DFT results

r²SCAN gives PtSb2 (platinum diantimonide) in Pnnm, no. 58 a Pt 5d projected DOS at the Fermi level (states/eV per Pt atom) of 0.11, a Sb 5s projected DOS at the Fermi level (states/eV per Sb atom) of 0.036 and a Sb 5p projected DOS at the Fermi level (states/eV per Sb atom) of 0.15.

r²SCAN predicts that Hf4AgIn in Cmmm, no. 65 has a Hf 5d projected DOS at the Fermi level (states/eV per Hf atom) of 0.77, an Ag 4d projected DOS at the Fermi level (states/eV per Ag atom) of 0.057, an In 5s projected DOS at the Fermi level (states/eV per In atom) of 0.021 and an In 5p projected DOS at the Fermi level (states/eV per In atom) of 0.54.

r²SCAN gives BaPtSi2 in Pmmn, no. 59 a Ba 5d projected DOS at the Fermi level (states/eV per Ba atom) of 0.39, a Pt 5d projected DOS at the Fermi level (states/eV per Pt atom) of 0.22 and a Si 3p projected DOS at the Fermi level (states/eV per Si atom) of 0.32.

r²SCAN predicts that Li2AgBi in F-43m has an Ag 4d projected DOS at the Fermi level (states/eV per Ag atom) of 0.003, a Bi 6s projected DOS at the Fermi level (states/eV per Bi atom) of 0.00 and a Bi 6p projected DOS at the Fermi level (states/eV per Bi atom) of 0.027.